DFT results

According to r2SCAN, Zn₂AuTi [P4/mmm] has a crystallographic density Dx of 10.04 g cm⁻³, an avg. NN distance rNN of 2.771 angstrom, a unit cell dimension a of 3.918 angstrom, a lattice parameter c of 4.047 angstrom and an avg. NN distance at the Zn site (12 neighbors) of 2.801 angstrom. At the r2SCAN+U level, Ba2CeWO6 [P-1] shows a crystallographic density Dx of 7.28 g cm⁻³. According to r2SCAN, NbHfCo₄Si₄ [Cmmm] has a crystallographic density Dx of 8.026 g cm⁻³, an avg. NN distance rNN of 2.332 angstrom, a unit cell dimension a of 5.162 angstrom, a lattice parameter b of 9.618 angstrom, a lattice parameter c of 5.163 angstrom and an average distance from Hf to its 16 nearest neighbors of 2.926 angstrom. At the r2SCAN level, W₄Hf₉Se [P6₃/mmc] shows a crystallographic density Dx of 14.13 g cm⁻³, an energy relative to the most stable decomposition products of 6 meV/atom, a cohesive energy (E_coh) of 6.81 eV per atom and a total density of states (TDOS) at EF of 0.73 per eV per atom. According to r2SCAN, ZnBaO [P3m1] has a crystallographic density Dx of 5.78 g cm⁻³, an energy relative to the most stable decomposition products of 120 meV/atom, a cohesive energy (E_coh) of 3.86 eV per atom and a total density of states (TDOS) at EF of 0.12 per eV per atom. According to PBEsol, NpCuSbO [P4/nmm] has a crystallographic density Dx of 10.64 g cm⁻³, an avg. NN distance rNN of 2.434 angstrom, a unit cell dimension a of 3.939 angstrom, a lattice parameter c of 8.818 angstrom and an avg. NN distance at the Sb site (4 neighbors) of 2.576 angstrom. At the r2SCAN level, AgCaSr [P2₁/c] shows a crystallographic density Dx of 3.69 g cm⁻³, an energy relative to the most stable decomposition products of 12 meV/atom, a cohesive energy (E_coh) of 2.45 eV per atom and a total density of states (TDOS) at EF of 0.71 per eV per atom. At the r2SCAN+rVV10 level, amorphous Ge27Ga19S54 (remark: a learned potential made the glass) shows a dens. of 3.563 g cm⁻³, an E-modulus of 37.7 GPa, a CN_avg of 3.05, a mean nearest-neighbour bond distance of 2.355 angstrom and an E_form of -0.410 eV per atom. According to r2SCAN, Ti₂ScN₃ [C2/m] has a crystallographic density Dx of 5.05 g cm⁻³, an energy relative to the most stable decomposition products of 8 meV/atom, a cohesive energy (E_coh) of 6.64 eV per atom and a total density of states (TDOS) at EF of 0.36 per eV per atom. According to r2SCAN, PtMoTi₂ [P4/mmm] has a crystallographic density Dx of 10.30 g cm⁻³, an avg. NN distance rNN of 2.713 angstrom, a unit cell dimension a of 3.175 angstrom, a lattice parameter c of 6.188 angstrom and an avg. NN distance at the Ti site (14 neighbors) of 2.907 angstrom. According to PBEsol, ZnLi₂SiSe₂Te₂ [C2] has a crystallographic density Dx of 4.328 g cm⁻³, an avg. NN distance rNN of 2.429 angstrom, a unit cell dimension a of 13.40 angstrom, a lattice parameter b of 5.733 angstrom, a lattice parameter c of 5.656 angstrom and a lattice parameter β (conventional cell) of 113.2 °. At the r2SCAN level, nickel (Ni) [I4/mmm] (remark: elastically unstable) shows a crystallographic density Dx of 9.18 g cm⁻³. Experimentally, Ni (Fm-3m) has a density of 8.9 g/cm³ (fibre). According to PBEsol, Sn₄MnOs [I422] has a crystallographic density Dx of 10.37 g cm⁻³, an avg. NN distance rNN of 2.769 angstrom, a unit cell dimension a of 6.537 angstrom, a lattice parameter c of 5.399 angstrom and an average distance from Mn to its 10 nearest neighbors of 2.783 angstrom. According to r2SCAN, ZnPd₂Ca₂ [Immm] has a crystallographic density Dx of 5.62 g cm⁻³, an energy relative to the most stable decomposition products of -26 meV/atom, a cohesive energy (E_coh) of 3.47 eV per atom and a total density of states (TDOS) at EF of 0.40 per eV per atom. At the r2SCAN level, Sc₇Sb₂Te₂ [Imm2] shows a crystallographic density Dx of 5.14 g cm⁻³, an energy relative to the most stable decomposition products of 69 meV/atom, a cohesive energy (E_coh) of 4.36 eV per atom and a total density of states (TDOS) at EF of 0.69 per eV per atom. According to r2SCAN, Co3ZnC [Pm-3m] has a crystallographic density Dx of 8.19 g cm⁻³, an energy relative to the most stable decomposition products of 131 meV/atom and a cohesive energy (E_coh) of 4.55 eV per atom. According to r2SCAN, SrTi3Au5 [Pmma] has a crystallographic density Dx of 11.37 g cm⁻³, an energy relative to the most stable decomposition products of 57 meV/atom, a cohesive energy (E_coh) of 4.19 eV per atom and a total density of states (TDOS) at EF of 0.63 per eV per atom. According to r2SCAN, ZnRuLa₂ [P2₁/m] (remark: elastically unstable) has a crystallographic density Dx of 7.26 g cm⁻³. At the r2SCAN level, TiScCuBSe₂ [P3m1] shows a crystallographic density Dx of 5.24 g cm⁻³, an energy relative to the most stable decomposition products of 566 meV/atom, a cohesive energy (E_coh) of 4.72 eV per atom and a total density of states (TDOS) at EF of 0.41 per eV per atom. According to PBEsol, ZnMg₃S₂Se₂ [Pm] has a crystallographic density Dx of 3.207 g cm⁻³, an avg. NN distance rNN of 2.424 angstrom, a unit cell dimension a of 5.688 angstrom, a lattice parameter b of 4.024 angstrom, a lattice parameter c of 8.151 angstrom and a lattice parameter β (conventional cell) of 90.17 °. At the r2SCAN level, SnGa₃MgP₅ [P1] shows a crystallographic density Dx of 3.82 g cm⁻³, an energy relative to the most stable decomposition products of 23 meV/atom and a cohesive energy (E_coh) of 3.50 eV per atom. At the r2SCAN+rVV10 level, Sn₂SiS₄ [P2₁/m] shows a crystallographic density Dx of 3.87 g cm⁻³. Experimentally, Sn2SiS4 (monoclinic, P21/c) has a density of 3.869 g/cm³ (X-ray density). At the r2SCAN+D4 level, SiNCl [Pca2₁] shows a crystallographic density Dx of 2.46 g cm⁻³ and an energy relative to the most stable decomposition products of -9 meV/atom. According to r2SCAN+rVV10, amorphous Hf67La18Y15 oxynitride with 24% N (remark: a learned potential made the glass) has a dens. of 8.247 g cm⁻³, an E-modulus of 132.327 GPa, a ⟨CN_cation⟩ of 6.084, a mean nearest-neighbour bond distance of 2.223 angstrom and an E_form of -3.237 eV per atom.